formula; space group; theory; remark; result
La6NiIr3; P2_1/m, no. 11; r2SCAN meta-GGA; -; "unit cell volume (20 atoms) 579.2 Å³; volume per atom 28.96 Å³"
ScCl2Br; C2/m, no. 12; PET-OMAD-S+D3(BJ) (machine-learned potential); -; unit-cell volume (16 atoms) 406.1 Å³
Ag4Zn2Al; I4/mmm; MACE-MPA-0 (machine-learned potential); doubtful: it relaxed to a cell whose proportions differ from the given one's by over 8%; "conventional cell volume 248.7 Å³; number of formula units Z 2"
ZrSi3; Pm-3m, no. 221; DFT-LDA; -; "unit-cell volume 60.56 Å³; number of atoms in the cell 4"
double perovskite barium magnesium tungstate; -; r2SCAN+rVV10; -; "volume of the conventional unit cell 528.0 Å³; number of formula units Z 4"
CaGeN; P4/nmm; r2SCAN meta-GGA; -; "conventional cell volume 95.16 Å³; number of atoms in the cell 6; volume per atom 15.86 Å³"
1T-niobium ditelluride; -; vdW-DF2; -; "unit cell volume (Z = 1) 94.16 Å³; volume per atom 31.39 Å³"
rubidium tribromide (RbBr3); Pnma, no. 62; r2SCAN meta-GGA; -; "unit cell volume 577.3 Å³; number of formula units Z 4; volume per atom 36.08 Å³"
laitakarite (Bi4Se3); R-3m, no. 166; optB86b-vdW; -; "unit-cell volume (hexagonal axes) 640.9 Å³; number of atoms in the cell 21"
Sc10CoRu; P-1; MACE-MPA-0 (machine-learned potential); -; conventional cell volume (12 atoms) 263.2 Å³
CdHg3Se4; P-43m; DFT (PBEsol); -; "unit cell volume 230.1 Å³; number of formula units Z 1"
SrNi2As2; I4/mmm; optB86b-vdW; -; "volume of the conventional unit cell 176.8 Å³; number of formula units Z 2; volume per atom 17.68 Å³"
MnFe2PdPt2; P4mm, no. 99; MACE-MPA-0 (machine-learned potential); not the ground state; "unit-cell volume (Z = 1) 86.11 Å³; volume per atom 14.35 Å³"
CuAuSn; R-3m; DFT (PBEsol); -; cell volume (hexagonal axes, Z = 6) 336.8 Å³
In2AlBAs4; Amm2, no. 38; MACE-MPA-0 (machine-learned potential); -; conventional cell volume (Z = 2) 382.7 Å³
CsSn4Bi3; P4/mmm, no. 123; HSE03; -; "conventional cell volume 301.0 Å³; number of formula units Z 1"